{"formula": "Mg₂GeO₄", "sg": "Fddd", "xc": "DFT-r2SCAN", "cell volume V [Å³]": 621.9, "number of atoms in the cell": 56, "volume per atom [Å³]": 11.11}